HSE06 with spin-orbit coupling where it matters, at 300 K predicts that ZnIn2SnP4 in I-42m, #121 (carriers: holes) has a density-of-states mass of the holes in HSE06 of 0.65 mₑ.
HSE06 with spin-orbit coupling where it matters, at 300 K predicts that In2GeS4 in C2/m, #12 has a density-of-states mass of the holes in HSE06 of 1.25 mₑ.